Compound; Symmetry; Case; Functional; Result
CoPd3Ni3; R3m; -; PBEsol+DMFT; "largest lasting moment of a d shell in the paramagnet 1.429 μB; largest instantaneous moment of a d shell 1.855 μB; mass enhancement of the quasiparticles 2.735"
Al2Ga13TiAs16; R3; -; PBEsol+DMFT; "largest lasting moment of a d shell in the paramagnet 0.813 μB; largest instantaneous moment of a d shell 1.629 μB"
CrTiLiNaSe4; P2; superlattice with 2/2 periodicity; PBEsol+DMFT; "largest lasting moment of a d shell in the paramagnet 3.568 μB; largest instantaneous moment of a d shell 3.739 μB"
CsCl-type CoSi; Pm-3m; -1% uniaxial strain along [111]; PBEsol+DMFT; "largest lasting moment of a d shell in the paramagnet 0.252 μB; largest instantaneous moment of a d shell 1.310 μB; mass enhancement of the quasiparticles 1.428"
CsCl-type AlRu; -; under biaxial strain of -1% in the (110) plane; PBEsol+DMFT; "largest lasting moment of a d shell in the paramagnet 0.109 μB; largest instantaneous moment of a d shell 1.401 μB; mass enhancement of the quasiparticles 1.200"
Ag4Ni4Bi; I4/mmm; on the lattice of Ag4Cd4Bi; PBEsol+DMFT; "largest lasting moment of a d shell in the paramagnet 0.749 μB; largest instantaneous moment of a d shell 1.041 μB; mass enhancement of the quasiparticles 7.268"
orthorhombic CaTiO3; Pnma; Mo substituting for Ti, 25% Mo; PBEsol+DMFT; "largest lasting moment of a d shell in the paramagnet 1.532 μB; largest instantaneous moment of a d shell 2.026 μB"
CrLi3H6; C2/m; -; PBEsol+DMFT; "largest lasting moment of a d shell in the paramagnet 3.244 μB; largest instantaneous moment of a d shell 3.426 μB"